Computed values

zinc manganese chromium oxide ZnMn2CrO6 (#1); r2SCAN+U; formation energy: -1.98 eV per atom
Mg7Se2Te5 (#160); r²SCAN; formation energy: -1.15 eV per atom
CaTcO4Br (#12); r²SCAN; formation energy: -2.01 eV per atom
CsYI4 (C2/c); r2SCAN+rVV10; formation energy: -1.64 eV per atom
molybdenum gallium tin carbide Mo4GaSnC2 (#187); r²SCAN; formation energy: -0.04 eV per atom
Fe-Co-Ga compound Fe3Co4Ga (#123); optB88-vdW (remark: doubtful: it includes the strain energy of another functional's geometry); formation energy: -0.11 eV per atom
In2SeS (P-6m2); LDA; formation energy: -0.54 eV per atom
In3GaP2Sb2 (Cm); rSCAN (remark: doubtful: it includes the strain energy of another functional's geometry); formation energy: -0.27 eV per atom